First-principles data

Experimentally, Ni on Ge has a Schottky barrier for electrons of 0.49 eV (300 K). r2SCAN with HSE06 band edges predicts that Ni on Ge(110) has an electron barrier of 0.579 eV and a hole barrier of 0.0735 eV.
DFT-r2SCAN predicts that Ce2Ni7-type La2Ni7 has a nearest neighbours (Ni–Ni) of 2.44 Å and a nearest neighbours (La–Ni) of 2.86 Å.
r2SCAN+U shifted to the HSE06 gap predicts that K2NiCl2F2 (space group C2/m) has a refractive index at 589 nm (at 13° from a) of 1.57, a refractive index at 589 nm (at 17° from c) of 1.63 and a refractive index at 589 nm (along b) of 1.66.
DFT-r2SCAN predicts that the (100) surface of NaCaAsO4 (space group Pnma) (ending in Ca over 2 O, from the bulk band edges) has a surface ionization energy of 5.3 eV.
DFT-r2SCAN gives Ag2MoO4 (space group Cm) a distance to the next valence band of 0.12 eV.
r2SCAN+rVV10 gives CsP5 (space group Pmc21) an elastic constant (C44) of 12.8 GPa, an elastic constant (C55) of 14.2 GPa and an elastic constant (C66) of 10.3 GPa.
DFT-r2SCAN gives Mn2N (space group P42/mnm) an elastic constant (C11) of 175 GPa, an elastic constant (C12) of 134 GPa, an elastic constant (C13) of 65.4 GPa, an elastic constant (C33) of 236 GPa, an elastic constant (C44) of 105 GPa and an elastic constant (C66) of 84.2 GPa.
HISS gives the (001) surface of Ni8InSn2 (space group Immm) (16.4 Å film) a work function of 4.7 eV.
r2SCAN+rVV10 shifted to the HSE06 gap predicts that NaBa2AlP3 (space group C2/m) has a theoretical onset above band gap of 0.93 eV, an onset of direct absorption at 10 per μm of 2.51 eV, a direct absorption at 589 nm of 4.2 per μm and an efficiency of an ideal solar cell 0.5 μm thick by direct absorption of 15.3 %.
DFT-PBEsol predicts that delafossite AgAlO2 (space group R-3m) (-0.75% uniaxial strain along [11-20]) has an onset of strong absorption (10 per μm) of 2.865 eV, a reflectance at 589 nm of 21.70 %, a refractive index at 589 nm of 2.744, an extinction coefficient at 589 nm of 0.000, a refractive index at 193 nm of 0.928 and an extinction coefficient at 193 nm of 0.865.
r2SCAN+rVV10 gives La6SbP2Se3 (space group C2/m) an electrons per atom (filled shells, La 5d) of 2.0, an electrons per atom (filled shells, La 4f) of 0.2, a band centre from the Fermi level (filled shells, La 4f) of -2.32 eV, an electrons per atom (filled shells, Sb 5s) of 1.4, a band centre from the Fermi level (filled shells, Sb 5s) of -9.20 eV and an electrons per atom (filled shells, Sb 5p) of 3.6.
Experimentally, Al5SiO9.5 (alloy, mullite, Pbam) has a bulk modulus of 169.4 GPa (single crystal, 298 K, derived from single-crystal elastic constants, Brillouin spectroscopy). DFT-r2SCAN predicts that Al10Si2O19 (space group Pm) has a bulk modulus of 125 GPa.
r2SCAN + SOC gives ZrSiTe (space group P4/nmm) (remark: The undoped crystal's own electrons and holes change the coefficient by 10 μV/K or more up to 10²¹ per cm³ at 300 K, up to 10²¹ at 600 K and up to 10²¹ at 900 K, and the second set's often at heavier doping and lower temperature too. Those values, of which some even have their sign reversed, hang on the overlap, and on giving electrons and holes the same relaxation time. r2SCAN can close a real gap. HSE06 gives these bands no gap) a undoped Seebeck coefficient (a, 600 K) of -7 μV/K, a undoped Seebeck coefficient (c, 300 K) of -25 μV/K, a undoped Seebeck coefficient (c, 600 K) of -36 μV/K and a undoped Seebeck coefficient (c, 900 K) of -36 μV/K.
DFT-r2SCAN gives Ru2AlSn (space group Fm-3m) (remark: metallic, and in good metals electrons carry most of the heat) a bulk over shear modulus of 1.94, a longitudinal sound speed of 6.11 km/s, a transverse sound speed of 3.38 km/s, a mean sound speed of 3.76 km/s, a Debye temperature of 456 K and a minimum lattice thermal conductivity of 1.2 W/(m K).
DFT-r2SCAN gives Ni3Cu3Ge2Si (space group P-62m) a density of 8.43 g/cm³, a cohesive energy of 4.35 eV/atom and a states at Fermi level of 0.417 per eV per atom.
DFT-r2SCAN gives Mn5Co2 (space group R-3m) a net moment of 0.0 μB/atom.
r2SCAN+rVV10 predicts that KAlTe2 (space group I4/mcm) (at 300 K) has a frequency below which heat is carried (50%) of 49 cm-1 and a frequency below which heat is carried (90%) of 298 cm-1.
DFT-r2SCAN predicts that PdAuBi (space group Cmcm) has a volume of 21 Å³/atom.
r2SCAN shifted to the HSE06 gap gives CrTiO4(SO4) (space group P1) a refractive index at long wavelengths of 2.01, an electronic permittivity of 4.05, a refractive index at 589 nm of 2.12, a birefringence at long wavelengths of 0.053, a birefringence at 589 nm of 0.071 and a Abbe number of 11.
AM05 gives Ti2Al3Pt3 (space group R-3m) (remark: doubtful: it includes the strain energy of another functional's geometry) an energy of formation of -0.7 eV/atom.
r2SCAN + SOC gives hole-type charge carriers in Ba2Zn2Bi2O (space group P63/mmc) (remark: The undoped crystal's own electrons and holes change the coefficient by 10 μV/K or more up to 10¹⁸ per cm³ at 300 K, up to 10¹⁹ at 600 K and up to 10²⁰ at 900 K, and the second set's often at heavier doping and lower temperature too. Those values, of which some even have their sign reversed, hang on the gap, and on giving electrons and holes the same relaxation time. r2SCAN can close a real gap) a Seebeck coefficient at 600 K (doping 1e+19 per cm³) of 123 μV/K and a Seebeck coefficient at 600 K (doping 1e+20 per cm³) of 94 μV/K.
sX-LDA predicts that GaCl2Br (space group C2/m) (at 3 GPa) has a theoretical smallest direct gap of 4.598 eV.
DFT-r2SCAN predicts that Na2DyWO4(PO4) (space group Ibca) (remark: 4f levels left out) has an energy above hull of 24 meV/atom, a density of 4.90 g/cm³ and a formation energy with spin-orbit coupling of -2.760 eV/atom.
DFT-r2SCAN predicts that RaPd2S4 (space group P21/m) has a mean Bader charge (Ra) of 1.56 e, a mean Bader charge (Pd) of 0.33 e and a mean Bader charge (S) of -0.55 e.